triclinic C5H10N2O7P2 (P-1), P = 6 GPa by r2SCAN+D4 -> hole effective mass mh* harmonically averaged over directions 2.847 m₀
CsAgAu2Se2 (C2/m), +1.6% biaxial strain in the (001) plane by DFT-LDA -> hole effective mass mh* harmonically averaged over directions 0.553 m₀
orthorhombic CFN (Imm2), P = 1 GPa by rSCAN -> hole effective mass mh* harmonically averaged over directions 3.066 m₀
triclinic AlInZnSe3Te (P1) by GGA-PBEsol -> hole effective mass mh* harmonically averaged over directions 0.237 m₀, isotropic shear modulus μ (Hill approximation) 20.02 GPa, Young's modulus (Voigt–Reuss–Hill average) 50.85 GPa, Poisson's ratio from the Hill-averaged bulk and shear moduli 0.270, longitudinal wave speed cL in a polycrystal 3.527 km s⁻¹
Li4Cl2IBr (I-4) by AM05 (remark: doubtful) -> hole effective mass mh* harmonically averaged over directions 2.009 m₀
cubic perovskite BaSiO3 (Pm-3m) by DFT-LDA -> hole effective mass mh* harmonically averaged over directions 0.844 m₀
gamma-Ge3N4 (Fd-3m) by BLYP+D3(BJ) (remark: doubtful) -> hole effective mass mh* harmonically averaged over directions 0.985 m₀
monoclinic MgPbSe2 (Cm) by r²SCAN -> hole effective mass mh* harmonically averaged over directions 0.636 m₀, ΔE relative to the C2/m configuration -10.64 meV/atom